First-principles data

compound; space group; theory; result
La2Pd4ZnGe3; P-4m2, No. 115; r2SCAN; "stiffness matrix element C11 173 GPa; stiffness matrix element C12 57.9 GPa; stiffness matrix element C13 107 GPa; stiffness matrix element C33 149 GPa; stiffness matrix element C44 40.1 GPa; stiffness matrix element C66 11.1 GPa"
Y3In5O12; Ia-3d, No. 230; r2SCAN; "stiffness matrix element C11 214 GPa; stiffness matrix element C12 105 GPa; stiffness matrix element C44 59.3 GPa"